With PBE+U, we obtain for monoclinic V2S2O11 (C2/c, no. 15) a magnetic moment per formula unit of 0.00 μB.

With r2SCAN, we obtain for orthorhombic BeNi3B4 (Pmm2, no. 25) a magnetic moment per formula unit of 0.00 μB.

Calculations on Heusler GaNi2Sc with r2SCAN yield a total magnetic moment of 0.00 μB per formula unit.

With LDA (VWN), we obtain for LaMnCu2 (P4/mmm) (remark: not the ground state) a total magnetic moment of 3.81 μB/formula unit.

Calculations on rhombohedral Mn3Mg2LiO8 (R3m, no. 160) with PBEsol (remark: another spin order may be lower) yield a total spin moment of 8.00 μB per formula unit.

With LDA, we obtain for triclinic HfNaRbF6 (P-1, no. 2) a net magnetic moment per formula unit of 0.00 μB.

With PBEsol, we obtain for tetragonal CoRh4 (I4/m, no. 87) (remark: another spin order may be lower) a magnetic moment of 1.92 μB/formula unit.

With PBEsol, we obtain for orthorhombic Ni6Pt3Fe2Mn (Pmm2, no. 25) (remark: another spin order may be lower) a total magnetic moment of 14.16 μB per formula unit.